| Compound | Space group | Theory | Remark | Result |
|---|---|---|---|---|
| Ag2Nb2Se5S | Amm2 | GGA-PBEsol | - | unit-cell volume 396.5 Å³; number of atoms in the cell 20 |
| Fe2InNb2 | #127 | GGA-PBEsol | - | volume of the conventional unit cell (10 atoms) 149.4 Å³ |
| K2SrO2 | P-3m1 | mBEEF | doubtful: it relaxed to a cell whose proportions differ from the given one's by over 8% | cell volume V 106.8 Å³; number of atoms in the cell 5; volume per atom 21.36 Å³ |
| HfO8Ti3 | #10 | GFN1-xTB (tight binding) | - | unit-cell volume 117.2 Å³; number of atoms in the cell 12 |
| LiReSn4 | #140 | r²SCAN | - | unit-cell volume (24 atoms) 510.2 Å³ |
| Pd | Fm-3m | CHGNet 0.3.0 (machine-learned potential) | - | cell volume V (4 atoms) 61.78 Å³; volume per atom 15.44 Å³ |
| GeInLa2Zn2 | #38 | MACE-MPA-0 (machine-learned potential) | doubtful: it relaxed to a cell whose proportions differ from the given one's by over 8% | volume of the conventional unit cell 300.0 Å³; number of formula units Z 2; volume per atom 25.00 Å³ |
| As2V | #181 | GGA-PBEsol | - | cell volume V 135.0 Å³; number of atoms in the cell 9; volume per atom 15.00 Å³ |
| Mn2NbV | #123 | GGA-PBEsol | - | cell volume (4 atoms) 50.69 Å³; volume per atom 12.67 Å³ |
| LiCuZn4In2Te8 | P-42m | r²SCAN+rVV10 | - | unit cell volume (Z = 1) 471.8 Å³; volume per atom 29.49 Å³ |
| Cd7S2Se5 | Immm | PET-MAD-S 1.6 (machine-learned potential) | - | unit cell volume 619.7 Å³; number of atoms in the cell 28 |
| FO47Sn16TcZr7 | #8 | r²SCAN | - | unit-cell volume (Z = 2) 1764 Å³ |
| O32Ti7V16W | #121 | r²SCAN+U | - | unit cell volume (112 atoms) 1247 Å³ |
| AlB3N3As | R3m | BEEF-vdW | - | unit cell volume (hexagonal axes, 24 atoms) 217.6 Å³ |
| Zn2Sn4Se5Te | P3m1 | PET-OMAD-S (machine-learned potential) | - | cell volume V (12 atoms) 291.9 Å³ |
| Ba2Ti3O8 | Cmmm | r²SCAN | - | cell volume (Z = 2) 319.3 Å³; volume per atom 12.28 Å³ |
| MoRu2Zr3 | #123 | r²SCAN | - | cell volume 106.3 Å³; number of atoms in the cell 6 |
| LaPtGe2Si | I4mm | AM05 | - | conventional cell volume 191.4 Å³; number of atoms in the cell 10 |
| Al2GaInN4 | #6 | r²SCAN | - | unit cell volume 95.08 Å³; number of atoms in the cell 8 |
| Ga2Pd2ScZn | #164 | GGA-PBEsol | - | volume of the unit cell 93.84 Å³; number of atoms in the cell 6 |
| NaO6Si2Tb | #2 | r²SCAN+rVV10 | - | cell volume V (30 atoms) 417.9 Å³ |
| Ru3Ta4W2 | #164 | MS0 | - | cell volume V 141.8 Å³; number of atoms in the cell 9 |
| Ba2Bi3Mg2 | #12 | r²SCAN+rVV10 | - | unit-cell volume (28 atoms) 1001 Å³; volume per atom 35.76 Å³ |
| Co7Na9NiO32Tl3W6 | #1 | r²SCAN+U | - | conventional cell volume 825.3 Å³; number of atoms in the cell 58; volume per atom 14.23 Å³ |
| As4CdMgSn2 | #82 | LDA | - | unit cell volume 431.3 Å³; number of atoms in the cell 16 |
| MoVW | #8 | r²SCAN | - | unit cell volume (Z = 4) 178.6 Å³ |
| HfNSc2 | #194 | r²SCAN | - | cell volume V 283.4 Å³; number of atoms in the cell 16 |
| Ba2O5W | #62 | PET-OMat-S (machine-learned potential) | - | cell volume V (32 atoms) 515.3 Å³ |
| Ba2MgS4Sr | #10 | r²SCAN | - | unit cell volume 221.0 Å³; number of atoms in the cell 8 |
| I4Na2Pb | #65 | r²SCAN+rVV10 | - | cell volume V (Z = 2) 523.2 Å³ |
| As2BaInS4 | #23 | GGA-PBEsol | - | unit cell volume (Z = 2) 376.5 Å³; volume per atom 23.53 Å³ |
| Al2AsIn2Sb3 | #115 | SevenNet-l3i5 (machine-learned potential) | - | cell volume (8 atoms) 253.3 Å³ |